Simulation summary

According to r²SCAN, Mg3Y2 (P4/mmm, tetragonal) has a mean atoms-in-molecules (AIM) charge on Y of 0.96 e and a mean atoms-in-molecules (AIM) charge on Mg of -0.64 e. At the r²SCAN level, Sn7Pd12Y2 (P-3, trigonal) shows a mean atoms-in-molecules (AIM) charge on Y of 1.73 e, a mean atoms-in-molecules (AIM) charge on Pd of -0.54 e and a mean atoms-in-molecules (AIM) charge on Sn of 0.43 e.